## La8Sn2Si (C2/m)
DFT (r2SCAN) results
mass per unit volume: 6.46 g/cm^3

## Cd2ZnSe3 (Imm2), holes
r2SCAN with spin–orbit coupling results
thermopower at 600 K for a doping level of 1e+18 cm⁻³: 605 uV/K
thermopower at 600 K for a doping level of 1e+19 cm⁻³: 409 uV/K
thermopower at 600 K for a doping level of 1e+20 cm⁻³: 225 uV/K
thermopower at 600 K for a doping level of 1e+21 cm⁻³: 95 uV/K